First-principles data

Al2 Co4 Nb1 Ni2 Ti3 [Cm] / SG4 (remark: doubtful: the cell and its end members may not have kept one structure) / energy of mixing ΔE<sub>mix</sub> (reference states: Ti<sub>2</sub>Co<sub>2</sub>NiAl and Nb<sub>2</sub>Co<sub>2</sub>NiAl, both in space group Cmmm) 16.56 meV per atom